Calculated properties

compound, space group, functional, remark, result
HfPt3Zn2, P4/mmm, r2SCAN, doubtful: it relaxed to a cell whose proportions differ from the given one's by over 8%, conventional cell volume 92.62 Å³; number of atoms in the cell 6
YHfNbAl, Pmm2, PET-OMat-S (machine-learned potential), -, conventional cell volume (Z = 1) 86.77 Å³
Cd₃HgS₄, P4̄m2, PBE, -, conventional cell volume 210.8 Å³; number of formula units Z 1
CoNi₄Si₁₀, Immm, PET-OMat-S (machine-learned potential), -, conventional cell volume 394.3 Å³; number of atoms in the cell 30
K₂AgF₅, P4/mmm, PBEsol, -, conventional cell volume (Z = 1) 143.4 Å³; volume per atom 17.93 Å³
In5N2P2As, R3m, r²SCAN+SOC, -, conventional cell volume (hexagonal axes) 656.8 Å³; number of formula units Z 3; volume per atom 21.89 Å³
Ni₈PtB₂, C2/m, r2SCAN, -, conventional cell volume (22 atoms) 225.3 Å³; volume per atom 10.24 Å³
Mg₂Hg₃ZnS₆, P3m1, HSE06, -, conventional cell volume 286.6 Å³; number of atoms in the cell 12